PtIrI6Br in No. 149 was studied in r2SCAN+rVV10, where its electron effective mass equals 1.70 mₑ.